First-principles data

Compound	Symmetry	Functional	Remark	Margin for making hydrogen at pH 7 by HSE06 [eV]	Margin for making oxygen at pH 7 by HSE06 [eV]	Limiting margin for splitting neutral water by HSE06 at the most stable face [eV]
(010)-oriented LiCuSiS₃ surface	#9	band alignment (HSE06, as a correction to r²SCAN+rVV10)	a learned potential puts a cut that couldn't be used 0.12 J/m² lower	1.09	0.75	0.75